Simulation summary

Calculations on CoTlSi (P21/m) with DFT (LDA) yield a formation energy of -0.02 eV/atom.
Calculations on the ruthenium/germanium(111) metal-semiconductor junction with r²SCAN with HSE06 band edges yield an electron barrier of 0.47 eV and a hole barrier of 0.18 eV. As measured, Ru on Ge has a Schottky barrier for electrons of 0.38 eV (300 K, n-type).
Calculations on LiZrRuBi (F-43m) with DFT (r2SCAN) yield a hole mass (harmonic mean over directions) of 0.621 m_e.
With r²SCAN+rVV10, we obtain for HfRe2N6 (Pbcn) a magnetic moment of 0.00 μB/atom.
Calculations on intermetallic WMo7 (#166) with DFT (r2SCAN) yield a states at Fermi level with spin-orbit coupling of 0.50 per eV per atom.
With the Bethe-Salpeter equation (on r²SCAN's bands, from G0W0's gap), we obtain for beta-KSiH3 a calculated photon energy of the first bright exciton (counted from G0W0's gap) of 3.65 eV.
With r²SCAN+rVV10, we obtain for CdPo (#216) an elastic constant (C11) of 45.8 GPa, an elastic constant (C12) of 33.3 GPa and an elastic constant (C44) of 15.8 GPa.
With DFT (r2SCAN), we obtain for intermetallic ScMgZnGa (#216) a plasma frequency of 4.45 eV, a rms Fermi velocity of 7.23 ×10⁵ m/s and a resistivity times mean free path of 18.9 ×10⁻¹⁶ Ω m².
Calculations on Sr2Ca2Mg (I4/mmm) with DFT (r2SCAN) yield a mean Bader basin volume (Sr) of 29.0 Å³, a mean Bader basin volume (Ca) of 51.6 Å³ and a mean Bader basin volume (Mg) of 55.8 Å³.
Calculations on positive charge carriers (holes) in chalcopyrite ZnGeSb2 (#122) with HSE06 with spin–orbit coupling yield a Seebeck coefficient at 900 K (doping 1e+18 per cm³) of -20 μV/K, a Seebeck coefficient at 900 K (doping 1e+19 per cm³) of 295 μV/K and a Seebeck coefficient at 900 K (doping 1e+20 per cm³) of 171 μV/K.
Calculations on intermetallic AuAgCo6In4 (#156) with DFT (r2SCAN) yield a lattice constant a of 4.409 Å, a lattice constant c of 11.05 Å, a density of 9.978 g/cm³ and a mean distance to the nearest neighbour of 2.618 Å.
With hybrid DFT (HSE06), we obtain for a native Pt interstitial in platinum sulfide PtS (#84) (remark: further charges may be stable) a transition level above valence band (+2/+1) of 0.20 eV, a transition level below conduction band (+2/+1) of 1.05 eV, a transition level above valence band (+1/0) of 0.97 eV and a transition level below conduction band (+1/0) of 0.28 eV.
Calculations on ZrMoCN (#160) with AM05 yield a volume of 11.0 Å³/atom.
Calculations on intermetallic SrW2Ni (#139) with DFT (r2SCAN) yield a volume of 19.5 Å³/atom.
Calculations on Ir4P4TeSe3 (#146) (on the lattice of Ir4As4TeSe3) with hybrid DFT (HSE06) (remark: without LO-TO splitting) yield a highest zone-center phonon of 402 cm-1.
Calculations on intermetallic Mg3In12Bi (#123) with DFT (r2SCAN) yield an interband ε2 (3 eV) of 5.1 and an interband ε2 (5 eV) of 1.1.
With DFT (r2SCAN), we obtain for the (1 0 0) surface plane of Li4SeO5 (#15) (Li-terminated, with O and Li beneath) a calculated gap at face of 3.47 eV.
Calculations on the scandium tin bismuth telluride Sc6Sn2BiTe3 (#12) with r²SCAN+rVV10 yield a formation energy of -1.07 eV/atom.
Calculations on the lithium lead nickel oxide LiPb2NiO6 (#1) with r²SCAN+U shifted to the HSE06 gap yield a calculated onset above band gap of 0.36 eV, an onset of direct absorption at 10 per μm of 2.74 eV, a direct absorption at 589 nm of 7.0 per μm and an efficiency of an ideal solar cell 0.5 μm thick by direct absorption of 24.2 %.
With hybrid DFT (HSE06), we obtain for Ag2SnSe2Te (#36) a formation energy of -0.29 eV/atom.
With r²SCAN+rVV10 shifted to the HSE06 gap, we obtain for C32H26Mn2N4O10 (#2) a calculated onset above band gap of 0.37 eV, an onset of direct absorption at 10 per μm of 4.72 eV, a direct absorption at 589 nm of 0.00 per μm and an efficiency of an ideal solar cell 0.5 μm thick by direct absorption of 3.1 %.
With DFT (r2SCAN), we obtain for YbRhF6 (Fm-3m) a site moments (Yb) of 0.92 μB and a site moments (Rh) of 0.04 μB.
With r²SCAN+rVV10, we obtain for the rubidium platinum selenide Rb2PtSe2 (#71) (at 300 K) a median speed (heat carriers along the worst direction) of 1.1 km/s and a median lifetime (heat carriers along the worst direction) of 13 ps.
Calculations on positive charge carriers (holes) in double perovskite Ba2MgMoO6 with HSE06 with spin–orbit coupling yield a Seebeck coefficient at 600 K (doping 1e+18 per cm³) of 824 μV/K, a Seebeck coefficient at 600 K (doping 1e+19 per cm³) of 625 μV/K, a Seebeck coefficient at 600 K (doping 1e+20 per cm³) of 427 μV/K and a Seebeck coefficient at 600 K (doping 1e+21 per cm³) of 231 μV/K.
Calculations on Li on Ca's site in SrCa2BiN (P4/mmm) (in the growth that favours it most) with r²SCAN+rVV10 with HSE06 band edges yield a formation energy with Fermi level at valence band top (charge 0) of 0.93 eV and a formation energy with Fermi level at valence band top (charge -1) of 0.93 eV.
Calculations on SrMg2As2(0001) [P-3m1] with a Cu2HgSiSe4(010) [Pmn21] overlayer, coincidence cell 2 with r²SCAN+rVV10 with HSE06 band edges yield a valence offset (film less substrate) of -0.805 eV and a conduction offset (film less substrate) of -1.62 eV.
With r²SCAN+rVV10, we obtain for the rubidium scandium uranium sulfide Rb2Sc2US6 (#12) an electron density of states mass of 15 m_e, an effective density of conduction states at 300 K of 1.4e+21 per cm³, a distance to the next conduction band of its spin of 0.21 eV, a hole mass of 24 m_e, a hole density of states mass of 13 m_e and an effective density of valence states at 300 K of 1.1e+21 per cm³.
With DFT (r2SCAN), we obtain for Ta5VRh2 (P-4m2) a states at Fermi level with spin-orbit coupling of 0.43 per eV per atom and a cohesive energy with spin-orbit coupling of 6.93 eV/atom.
With DFT (r2SCAN), we obtain for h-MgO (P63/mmc) a density of 3.04 g/cm³ and a cohesive energy of 5.19 eV/atom. In the lab, MgO (magnesia, Fm-3m) shows a density of 3.58 g/cm³. In the lab, MgO (phase not stated) shows a cohesive energy of 5.2 eV per atom (atomization enthalpy at 298 K, from measured heats, thermochemical cycle).
Calculations on the vanadium gallium carbide V4GaC2 (#63) with DFT (r2SCAN) yield a mean Bader charge (V) of 1.16 e, a mean Bader charge (Ga) of -1.02 e and a mean Bader charge (C) of -1.81 e.
With DFT (PBEsol), we obtain for intermetallic ZrAu2Zn (#123) a resistivity times mean free path, ρλ (in the basal plane) of 7.131 10⁻¹⁶ Ω m², a resistivity times mean free path, ρλ (along c) of 15.02 10⁻¹⁶ Ω m² and a Poisson's ratio (Hill average) of 0.377.
Calculations on Nd at the Au position in gold oxide Au2O3 (#43) (in equilibrium with the phases into which the crystal would decompose) with r²SCAN with HSE06 band edges yield a formation energy with Fermi level at valence band top (charge +2) of 1.29 eV, a formation energy with Fermi level at valence band top (charge +1) of 1.17 eV and a formation energy with Fermi level at valence band top (charge 0) of 1.44 eV.